{"compound": "PtPd5Y2Si", "space_group": "Cm, no. 8", "method": "PBEsol+DMFT", "γ_el [mJ/(mol K²)]": 6.264}